{"formula": "K₅RbBr₆", "sg": "C2/m", "xc": "r2SCAN+rVV10", "volume of the unit cell [Å³]": 859.9, "number of atoms in the cell": 24}
{"formula": "PdNi₃Ir₄Ge₃Si₅", "sg": "Pm", "xc": "r2SCAN", "unit cell volume (Z = 1) [Å³]": 225.2}
{"formula": "Mg3SiO5", "sg": "P4/nmm", "xc": "SevenNet-l3i5 (machine-learned potential)", "unit-cell volume [Å³]": 193.7, "number of atoms in the cell": 18}
{"formula": "NbCs₃Se₃Te", "sg": "R3m", "xc": "vdW-DF3-opt2", "unit cell volume (hexagonal axes) [Å³]": 956.3, "number of formula units Z": 3}
{"formula": "Ru2CoNi4", "sg": "Imm2", "xc": "MACE-MPA-0 (machine-learned potential)", "volume of the conventional unit cell [Å³]": 166.3, "number of atoms in the cell": 14}
{"formula": "GeBi₄Te₇", "sg": "P3̄m1", "xc": "LDA", "cell volume V [Å³]": 381.5, "number of atoms in the cell": 12}
{"formula": "AuCu₂Fe", "sg": "R3̄m", "xc": "r2SCAN", "unit-cell volume (hexagonal axes, Z = 3) [Å³]": 163.2}
{"formula": "Al₂GaN₂Sb", "sg": "P3m1", "xc": "PET-OMat-S (machine-learned potential)", "unit cell volume [Å³]": 96.37, "number of formula units Z": 1, "volume per atom [Å³]": 16.06}